Computed values

Within r2SCAN + spin-orbit coupling, Bi2TeS2 (R3m, No. 160) (remark: The undoped crystal's own electrons and holes change the coefficient by 10 μV/K or more up to 10¹⁸ per cm³ at 300 K, up to 10¹⁹ at 600 K and up to 10²⁰ at 900 K, and the second set's often at heavier doping and lower temperature too. Those values, of which some even have their sign reversed, hang on the gap, and on giving electrons and holes the same relaxation time. r2SCAN usually makes a gap too narrow. HSE06 gives these bands a gap of 0.31 eV) is found to have a undoped Seebeck coefficient (a, 300 K) of -145 μV/K, a undoped Seebeck coefficient (a, 600 K) of -87 μV/K, a undoped Seebeck coefficient (a, 900 K) of -71 μV/K and a undoped Seebeck coefficient (c, 900 K) of 99 μV/K.